[r²SCAN + SOC] AlCrSe3 (P21/m): magnetocrystalline anisotropy energy per unit volume = 0.020 MJ/m³, MAE = 0.015 meV per magnetic atom
[r²SCAN + SOC] carlfriesite (CaO8Te3), mobile holes (h⁺): absolute Seebeck coefficient S(T = 600 K) at doping level N = 1e+18 cm⁻³ = 735 μV K⁻¹, absolute Seebeck coefficient S(T = 600 K) at doping level N = 1e+19 cm⁻³ = 537 μV K⁻¹, absolute Seebeck coefficient S(T = 600 K) at doping level N = 1e+20 cm⁻³ = 338 μV K⁻¹, absolute Seebeck coefficient S(T = 600 K) at doping level N = 1e+21 cm⁻³ = 136 μV K⁻¹
[sX-LDA] K5CuAs2 (R-3m): electron effective mass = 0.17 m₀
[r²SCAN+rVV10 shifted to the HSE06 gap] Cs2SSe2Ti (P-1, no. 2): calculated excess of the optical onset over the energy gap = 0.10 eV, direct optical absorption onset E_onset at 10 μm⁻¹ = 3.23 eV, optical absorption coefficient for vertical transitions at a wavelength of 589 nm = 0.00 per μm, ideal solar cell efficiency for a 0.5 μm thick absorber with direct absorption only = 13.5 %
[HSE06] Ag3PdBr2Cl6 (C2/m): calculated single-spin-channel band gap = 0.95 eV
[r2SCAN] BaCa6O17P4 (R-3m, no. 166), (01-12) surface plane, terminated by a half-occupied layer of BaO, with 2 O beneath, from the bulk band edges: surface electron affinity (EA) = -0.02 eV
[DD-RSH-CAM] zincblende SZn (F-43m, no. 216), Si dopant on a S site (Si_S): FWHM at room temperature of the luminescence from hole capture by a centre of charge -1 = 0.39 eV
[RS-DDH] AlGaInN3 (P63mc, no. 186): calculated minimum direct band gap = 2.266 eV
[r2SCAN] monoclinic NbO4Yb: B/G = 2.42, longitudinal sound velocity vL = 5.64 km s⁻¹, transverse speed of sound = 2.91 km s⁻¹, vm = 3.26 km s⁻¹, Debye temp. = 425 K, minimum lattice thermal conductivity = 1.2 W/mK
[r2SCAN] Cu3F5O (P-1, no. 2): dNN(Cu–O) = 1.84 angstrom, dNN(Cu–F) = 1.87 angstrom
[PBEsol] BiCuLi2S4 (I-42m, no. 121): density of states within about 0.4 eV of the Fermi energy = 0.396 states/eV per atom, GH = 13.19 GPa, Hill Young's modulus EH = 35.86 GPa, elastic constant C11 = 57.72 GPa, elastic constant C12 = 47.13 GPa, elastic constant C13 = 33.12 GPa
[r²SCAN+rVV10] K2Sc2Se6Zr (C2/m, no. 12): E_above_hull = 0.0 meV per atom, atomization energy per atom = 4.77 eV atom⁻¹, density ρ = 4.02 g/cm3
[r2SCAN] CuIn4Se6 (P1, no. 1): E_f = -0.61 eV atom⁻¹
[SevenNet-0 (machine-learned potential)] CoF6Pt (R-3, no. 148), external pressure of 3 GPa: frequency of the lowest Γ-point optical mode (negative values denote imaginary frequencies) = 120.1 cm-1
[r2SCAN] Gd2Ge2O7 (C2/m, no. 12), 155Gd Mössbauer parameters: gadolinium isomer shift δIS (rel. to source in SmPd3 matrix) = 0.52 mm/s, nuclear quadrupole coupling constant of gadolinium = 7.47 mm/s, electric field gradient Vzz at Gd = 17.0 ×10²¹ V/m², asymmetry parameter of the electric field gradient at Gd = 0.87
[rMS-RPBEl] Au2Zn3 (R-3m): density of states within about 0.2 eV of the Fermi energy = 0.209 states/eV per atom